First-principles data

* Bi₂OS₂ (P4/nmm, tetragonal): r2SCAN with spin-orbit coupling signed inversion gap at the r2SCAN level (positive if normal, negative if inverted) 2.30 eV
* GaGeSe (R3̄m, rhombohedral): r2SCAN with spin-orbit coupling signed inversion gap at the r2SCAN level (positive if normal, negative if inverted) 0.65 eV